When a (0001)-oriented surface of SrCu (space group P6₃/mmc, no. 194) (outermost layer Sr, subsurface 2 Cu) is calculated with r2SCAN+rVV10, the outward shift δz of outer Sr atoms with respect to mid-slab is -0.03 Å.
When a (1 0 3)-oriented surface of Ti₂V₂Ru (space group I4/mmm, no. 139) (outermost layer V, subsurface Ti) is calculated with DFT (r2SCAN), the outward shift δz of outer V atoms with respect to mid-slab is -0.22 Å.